## Al5Gd3O12 garnet
r²SCAN results
modulus of the oxygen nuclear quadrupole coupling e²Qq/h: 1.81 MHz
highest NQR transition frequency for O: 0.494 MHz

## Ca3CuZn [C2/m]
r²SCAN results
mean atomic volume: 27.8 Å^3/atom

## Ag4GaZn3 [P4/mmm]
r²SCAN results
reflectance at 450 nm: 73 %
reflectance at 550 nm: 73 %
reflectance at 633 nm: 78 %
reflectance at 650 nm: 79 %

## PtB [I4/mmm], (100) surface, 3.8 Å film
HSE06 results
remark: doubtful: it includes the strain energy of another functional's geometry
surface formation energy: 1.99 J m-2

## Am3GaNiS7 [P63]
r²SCAN results
opposite-spin valence band edge below the VBM: 0.43 eV
energy separation between the spin-up and spin-down conduction band minima: 0.93 eV

## Al5AsP2Sb2 [R3m]
PBEsol results
lowest optical phonon frequency at Γ (imaginary shown as negative): 39.40 cm⁻¹

## amorphous In37Ga32Zn31 oxide
r2SCAN with HSE06's shift results
remark: a learned potential made the glass
n at 633 nm: 2.050

## F-43m GaP(110) on Pnma NdGaO3(100)
r2SCAN+rVV10 results
work of separation W_sep: 1.58 J m-2
shortest nearest-neighbor distance across the interface: 1.97 Å
interface dipole (ID): 1.47 eV

## CsNaPo [P4/nmm]
r2SCAN+rVV10 shifted to the HSE06 gap results
long-wavelength refractive index: 2.18
electronic contribution to the dielectric constant: 4.75
n(589 nm): 2.43
Δn (long-wavelength limit): 0.010
birefringence value (Δn) at λ = 589 nm: 0.016
direct absorption onset at α = 1 μm⁻¹: 2.24 eV

## LaMnOSe2 [C2/m], 600 K
r²SCAN results
remark: metallic, and in good metals electrons carry most of the heat; the lattice part leaves out scattering by electrons, so may be too high
κ_lat: 1.7 W m⁻¹ K⁻¹
monoisotopic lattice thermal conductivity: 1.7 W m⁻¹ K⁻¹
lattice thermal conductivity at a grain size of 100 nm: 1.5 W m⁻¹ K⁻¹
phonon thermal diffusivity Dph: 0.81 mm²/s
ρc_v: 2.07 MJ/(m³ K)
heat-capacity-weighted anharmonic linewidth-to-frequency ratio in percent: 5.4

## Sc3Cu2Cd [P4/mmm]
r²SCAN results
EFG Vzz (Cu): 0.76 ×10²¹ V/m²
EFG asymmetry parameter η at the Cu site: 0.00
modulus of the copper nuclear quadrupole coupling e²Qq/h: 4.04 MHz
highest NQR transition frequency for Cu: 2.02 MHz
EFG Vzz (Cd): -3.78 ×10²¹ V/m²
EFG asymmetry parameter η at the Cd site: 0.00

## Au8Ga [Immm]
r²SCAN results
mean atomic volume: 17.4 Å^3/atom